{"compound": "RbPbBr3", "space_group": "R-3", "method": "r²SCAN+rVV10", "formation energy [eV per atom]": -1.41}
{"compound": "Zn4SbPI2", "space_group": "I-4", "method": "HSEsol", "formation energy [eV per atom]": -0.35}
{"compound": "LaNi3CuAl", "space_group": "P2/m", "method": "r2SCAN meta-GGA", "formation energy [eV per atom]": -0.37}
{"compound": "SrPd2Cu2Si4", "space_group": "P4_2mc", "method": "r2SCAN meta-GGA", "formation energy [eV per atom]": -0.34}
{"compound": "Ta3Ru2Al", "space_group": "P4/mmm", "method": "AM05", "formation energy [eV per atom]": -0.23}
{"compound": "Cs2Ag3BH4", "space_group": "P3m1", "method": "r²SCAN+rVV10", "formation energy [eV per atom]": -0.24}
{"compound": "CuPN2", "space_group": "P42/mmc", "method": "GGA-PBE", "formation energy [eV per atom]": 0.00}
{"compound": "Na2(N3)(OCN)", "space_group": "R3m", "method": "r2SCAN meta-GGA", "formation energy [eV per atom]": -0.58}
{"compound": "WReC", "space_group": "P3m1", "method": "r2SCAN meta-GGA", "formation energy [eV per atom]": 0.30}
{"compound": "YTaSe4", "space_group": "P2/c", "method": "GGA-PBEsol", "formation energy [eV per atom]": -1.10}
{"compound": "LaCuZnAs2", "space_group": "P3m1", "method": "GGA-PBE", "formation energy [eV per atom]": -0.72}
{"compound": "MoNiPt", "space_group": "Imm2", "method": "r2SCAN meta-GGA", "formation energy [eV per atom]": -0.23}
{"compound": "Al(H2PO2)3", "space_group": "R-3", "method": "r2SCAN meta-GGA", "formation energy [eV per atom]": -1.46}
{"compound": "BaNi2Zn3In6", "space_group": "P6/mmm", "method": "GGA-PBEsol", "formation energy [eV per atom]": -0.28}
{"compound": "Cd2TiGeO6", "space_group": "R-3", "method": "HSE06 hybrid DFT", "formation energy [eV per atom]": -1.88}
{"compound": "LuWN3", "space_group": "P2_12_12_1", "method": "r²SCAN+rVV10", "formation energy [eV per atom]": -1.23}